{"compound": "K3Np2PuSe6", "space_group": "C2/m", "method": "HSE06", "theoretical smallest direct gap [eV]": 1.77}
{"compound": "Rb₃Sr₂US₆", "space_group": "C2/m", "method": "HSE06", "theoretical smallest direct gap [eV]": 2.89}
{"compound": "Na₃Pb₂PaTe₆", "space_group": "C2/m", "method": "HSE06", "theoretical smallest direct gap [eV]": 1.85, "theoretical electronic band gap Eg with SOC included [eV]": 1.60, "theoretical direct gap Eg,dir with spin-orbit coupling included [eV]": 1.64}
{"compound": "C13H14N2O3", "space_group": "P-1", "method": "HSE06", "theoretical smallest direct gap [eV]": 3.11, "theoretical electronic band gap Eg with SOC included [eV]": 3.11}
{"compound": "AgNbS₃", "space_group": "P-1", "method": "HSE06", "theoretical smallest direct gap [eV]": 0.73, "theoretical electronic band gap Eg with SOC included [eV]": 0.57}
{"compound": "Ca₂Zn₂As₃", "space_group": "C2/m", "method": "HSE06", "theoretical smallest direct gap [eV]": 0.86, "theoretical electronic band gap Eg with SOC included [eV]": 0.80}
{"compound": "CsIn2Br3", "space_group": "Pmc21", "method": "r²SCAN+rVV10", "theoretical smallest direct gap [eV]": 1.91}
{"compound": "BaTi₂(P₂O₇)₂", "space_group": "C2/c", "method": "HSE06", "theoretical smallest direct gap [eV]": 2.98}
{"compound": "KCaBe₂(BO₃)₂F", "space_group": "P-31c", "method": "r2SCAN", "theoretical smallest direct gap [eV]": 6.07}
{"compound": "NaPbVF₆", "space_group": "P-31c", "method": "r²SCAN+U", "theoretical smallest direct gap [eV]": 1.82, "theoretical electronic band gap Eg with SOC included [eV]": 1.77}
{"compound": "ZnTeO4", "space_group": "P2/c", "method": "HSE06", "theoretical smallest direct gap [eV]": 3.04, "theoretical electronic band gap Eg with SOC included [eV]": 2.72, "theoretical direct gap Eg,dir with spin-orbit coupling included [eV]": 3.04}
{"compound": "Pb₂ZrTiO₆", "space_group": "Pm", "method": "HSE06", "theoretical smallest direct gap [eV]": 3.50, "theoretical electronic band gap Eg with SOC included [eV]": 3.23, "theoretical direct gap Eg,dir with spin-orbit coupling included [eV]": 3.23}
{"compound": "BaLu2PdO5", "space_group": "Pnma", "method": "HSE06", "theoretical smallest direct gap [eV]": 3.40}
{"compound": "La3Cr2CmV2O12", "space_group": "Pmm2", "method": "HSE06", "theoretical smallest direct gap [eV]": 2.48, "theoretical electronic band gap Eg with SOC included [eV]": 2.44}
{"compound": "C₈H₆Br₂O₂", "space_group": "P2₁/c", "method": "HSE06", "theoretical smallest direct gap [eV]": 4.08, "theoretical electronic band gap Eg with SOC included [eV]": 3.98}
{"compound": "Y(OH)₂Cl", "space_group": "P2₁/m", "method": "HSE06", "theoretical smallest direct gap [eV]": 6.20}